First-principles data

Task: estimate the PBEsol result for Nb1 Ru3 Ta2 Ti3 V3 (Cmm2).
Answer: Debye temperature from elastic wave velocities 412.1 K